First-principles data

Mn2CoSn (space group Imm2); PBEsol+DMFT at 600 K with a fixed double counting; magnetic ions' share of the states at the poorer edge of the gap by DMFT, taken as 0 if there is no gap or a wide band sets it: 0.00 %; mean lasting moment of the Mn atoms by DMFT: 3.32 μB